First-principles data

At the HSE06 + SOC level, silver copper oxide (AgCuO2) in C2/m shows a ni at 600 K of 1.9e+17 per cm³ and a ni at 900 K of 4.8e+18 per cm³. According to r2SCAN+U, Sr2InMoO6 in P21/c has a compression modulus of 156 GPa. At the r²SCAN level, lanthanum rhodium telluride (LaRhTe) in F-43m (remark: signs depend on the cell's orientation) shows a second-order non-linear optical coefficient d14 of -91.5 pm/V. According to MACE-MPA-0 (machine-learned potential), Sr4ZnO5 in I4/m has a ΔHf of -2.48 eV atom⁻¹. At the SevenNet-l3i5 (machine-learned potential) level, NbAlW2Ru4Co8 in I4mm shows a ΔHf of -0.12 eV atom⁻¹. According to r²SCAN, Hf3Fe2Ir intermetallic in P4/mmm has a reflectance at 450 nm of 47 %, a reflectance at 550 nm of 49 %, a reflectance at 633 nm of 49 % and a reflectance at 650 nm of 50 %. According to r2SCAN shifted to the HSE06 gap, SrInF5 in C2/c has a static refractive index n(0) of 1.41, an electronic contribution to the dielectric constant of 1.98, a refractive index at 589 nm of 1.41, an optical birefringence (λ → ∞) of 0.010, a 589 nm birefringence of 0.011 and a Vd of 87. At the HSE06 level, Ba2ScRuO6 in Fm-3m (remark: not the ground state) shows a ΔHf of -2.58 eV atom⁻¹.